Calculated properties

CaNiCu4 in P-6m2 by r2SCAN meta-GGA -> shear modulus 51.5 GPa, elastic modulus 134 GPa, Poisson's ratio ν 0.30, volumetric mass density 6.81 g/cm^3, bulk modulus −V(∂P/∂V) 112 GPa, universal anisotropy 0.10
FeIr2Al3 in P4/mmm by r2SCAN meta-GGA -> shear modulus 146 GPa, elastic modulus 362 GPa, Poisson's ratio ν 0.24, volumetric mass density 11.3 g/cm^3, bulk modulus −V(∂P/∂V) 234 GPa, universal anisotropy 0.01
Fe3Co4Ge2 in P-3m1 by r2SCAN meta-GGA -> shear modulus 93 GPa, elastic modulus 239 GPa
RaAt2 in Fm-3m by r2SCAN meta-GGA -> shear modulus 6 GPa, elastic modulus 16 GPa
Sr2AlSn2 in Ibam by r2SCAN meta-GGA -> shear modulus 16.0 GPa, elastic modulus 41.7 GPa, Poisson's ratio ν 0.30, volumetric mass density 4.38 g/cm^3, bulk modulus −V(∂P/∂V) 35.2 GPa, universal anisotropy 0.40
Mo2CrB2 in P4/mbm by r2SCAN meta-GGA -> shear modulus 200 GPa, elastic modulus 488 GPa, Poisson's ratio ν 0.22, volumetric mass density 8.35 g/cm^3, bulk modulus −V(∂P/∂V) 291 GPa, universal anisotropy 0.07
La3YAu4 in P4/mmm by r2SCAN meta-GGA -> shear modulus 21.9 GPa, elastic modulus 59.9 GPa, Poisson's ratio ν 0.37, volumetric mass density 10.4 g/cm^3, bulk modulus −V(∂P/∂V) 76.6 GPa, universal anisotropy 0.05
La3SbS2 in Immm by r2SCAN+rVV10 -> shear modulus 39.3 GPa, elastic modulus 100 GPa, Poisson's ratio ν 0.27, volumetric mass density 5.87 g/cm^3, bulk modulus −V(∂P/∂V) 73.3 GPa, universal anisotropy 2.0
Sc3Pt2CuIn3 in P-62m by r2SCAN meta-GGA -> shear modulus 55.4 GPa, elastic modulus 143 GPa, Poisson's ratio ν 0.29, volumetric mass density 9.15 g/cm^3, bulk modulus −V(∂P/∂V) 112 GPa, universal anisotropy 0.46
Mg3Pd4Ga in I4/mmm by r2SCAN meta-GGA -> shear modulus 25.3 GPa, elastic modulus 70.8 GPa, Poisson's ratio ν 0.40, volumetric mass density 7.71 g/cm^3, bulk modulus −V(∂P/∂V) 116 GPa, universal anisotropy 17
V12Ge3Sb in Pmmm by DFT (PBEsol) -> shear modulus 66 GPa, elastic modulus 178 GPa
CoSbO4 in Cmmm by r2SCAN+U -> shear modulus 133 GPa, elastic modulus 336 GPa, Poisson's ratio ν 0.27, volumetric mass density 6.68 g/cm^3, bulk modulus −V(∂P/∂V) 236 GPa, universal anisotropy 1.5
C14H28CoN2O12 in P-1 by r2SCAN+U+rVV10 -> shear modulus 6.3 GPa, elastic modulus 16.9 GPa, Poisson's ratio ν 0.34, volumetric mass density 1.62 g/cm^3, bulk modulus −V(∂P/∂V) 15.4 GPa, universal anisotropy 3.9
NaSc5Ir4Au2 in P4/mmm by r2SCAN meta-GGA -> shear modulus 55 GPa, elastic modulus 141 GPa
Ca3Fe2(SeO3)6 in R-3c by r2SCAN+U -> shear modulus 30.7 GPa, elastic modulus 78.1 GPa, Poisson's ratio ν 0.27, volumetric mass density 4.00 g/cm^3, bulk modulus −V(∂P/∂V) 54.1 GPa, universal anisotropy 0.83
Zr3Ni in Cmcm by r2SCAN meta-GGA -> shear modulus 35.6 GPa, elastic modulus 96.2 GPa, Poisson's ratio ν 0.35, volumetric mass density 6.93 g/cm^3, bulk modulus −V(∂P/∂V) 106 GPa, universal anisotropy 0.21